Calculated properties

According to DFT-r2SCAN, Sc2Te2S2O13 (P-1) has a 3d orbital population per Sc atom (occupied states) of 1.1, an occupied Sc 3d band centre relative to the VBM of -3.45 eV, a 5s orbital population per Te atom (occupied states) of 1.4, an occupied Te 5s band centre relative to the VBM of -7.66 eV, a 5p orbital population per Te atom (occupied states) of 1.9 and an occupied Te 5p band centre relative to the VBM of -3.84 eV.
At the DFT-r2SCAN level, PaZrCo$_2$ (Amm2) shows a PDOS(E$_F$) of protactinium 6d orbitals per eV per atom of Pa of 0.54, a PDOS(E$_F$) of protactinium 5f orbitals per eV per atom of Pa of 0.65, a PDOS(E$_F$) of zirconium 4d orbitals per eV per atom of Zr of 0.49 and a PDOS(E$_F$) of cobalt 3d orbitals per eV per atom of Co of 0.39.
According to r²SCAN+rVV10, NiGaSbS$_4$ (Pbca) has a volume of 19.3 Å^3/atom.
At the DFT-r2SCAN level, CaCuSi$_3$ (I4mm) shows a lightness in the CIE L*a*b* color space of 80, an a* value of -2, a CIE b* of -2 and a C* of 3.